Simulation summary

compound, space group, theory, incompressibility [GPa]
Sc4Rh7Si6, "Im-3m, No. 229", DFT (r2SCAN), 173
Ti2CdC, "P63/mmc, No. 194", DFT (r2SCAN), 124
YSc2B6, "P6/mmm, No. 191", DFT (r2SCAN), 184
Ba5Nb4O15, P-3m1, DFT (r2SCAN), 122
Ir5Sn6Bi, "I4mm, No. 107", DFT (r2SCAN), 151
TiPdSi, "P-62m, No. 189", DFT-PBEsol, 182
SrB2C2, "I4/mcm, No. 140", PET-OMat-S (machine-learned potential), 123
ordered KGeTa0.5Nb0.5O5, "P-1, No. 2", DFT (r2SCAN), 74
Sr2CaV2O8, "R-3m, No. 166", DFT (r2SCAN), 94
Y2AuSe, Cmcm, DFT (r2SCAN), 84
AlOsO4, "P-1, No. 2", DFT (r2SCAN), 246
Hf2IrGa3, "Cm, No. 8", DFT (r2SCAN), 150